First-principles data

With r2SCAN+D3(BJ), we obtain for hexagonal InBi2 in P6/mmm, hexagonal a unit cell volume (Z = 1) of 91.68 Å³.
Calculations on cubic K3BaBi4O12 in Im-3m, cubic with r2SCAN+rVV10 yield a unit cell volume (Z = 2) of 596.8 Å³.
Calculations on CaBaZr2O6 in P4/mmm with SevenNet-l3i5 (machine-learned potential) yield a unit cell volume of 149.1 Å³ and a number of formula units Z of 1.
With r2SCAN, we obtain for trigonal GaIn3As4 in P-3m1, trigonal a unit cell volume of 177.8 Å³ and a number of formula units Z of 1.
Calculations on CsFe2O4 in P1 with HSE06 yield a unit cell volume of 137.5 Å³, a number of formula units Z of 1 and a volume per atom of 19.65 Å³.
With r2SCAN, we obtain for tetragonal ordered V4Ge0.5Si4.5As3 in P4mm, tetragonal a unit cell volume (24 atoms) of 339.6 Å³ and a volume per atom of 14.15 Å³.
Calculations on triclinic ZnHg2S3 in P1, triclinic with rVV10 yield a unit cell volume of 276.3 Å³ and a number of atoms in the cell of 12.
With r2SCAN, we obtain for monoclinic potassium holmium double tungstate a unit cell volume of 625.0 Å³, a number of formula units Z of 4 and a volume per atom of 13.02 Å³.